Simulation summary

Compound & Case & Theory & Remark & (0/+2) CTL above the VBM [eV] & (0/+2) CTL below the CBM [eV] \\
\hline
monoclinic O6SbScSr2 & Vac_O, site 4e at 0.31 0.23 0.03 & HSE06 & further charges may be stable & 2.66 & 3.05 \\